DFT results

Fe2AsSe3 (space group Pm, #6) by DFT (r2SCAN) => plasma frequency 1.00 eV, Fermi velocity vF (rms) 3.22 ×10⁵ m/s, interconnect figure of merit ρλ 169 ×10⁻¹⁶ Ω m², lowest plasma frequency ωp 0.54 eV, ωp,max 1.48 eV, resistivity scaling figure of merit ρλ for the best axis 88.7 ×10⁻¹⁶ Ω m²